Computed values

| formula | space group | functional | remark | result |
|---|---|---|---|---|
| YAlSi | Cmcm, No. 63 | PBE | - | net magnetic moment 0.00 μB/formula unit |
| TiAlCoCu$_2$ | Cmcm, No. 63 | TM | another spin order may be lower | net magnetic moment 0.84 μB per formula unit |
| Ca(N$_3$)Cl | P2$_1$/m, No. 11 | r²SCAN | - | magnetic moment 0.00 μB per formula unit |
| Ba$_2$WO$_5$ | P4mm, No. 99 | r²SCAN | - | total spin moment per formula unit 0.00 μB |
| PbTiO$_4$ | C2/c, No. 15 | r2SCAN+rVV10 | - | magnetic moment 0.00 μB/formula unit |
| RbPO3 | C2221 | r²SCAN | - | net moment per formula unit 0.00 μB |
| CaO$_2$ | C2/c, No. 15 | HSE06 | - | net moment 0.00 μB/formula unit |
| As2TeS2 | Pnma | r2SCAN+rVV10 | - | total spin moment per formula unit 0.00 μB |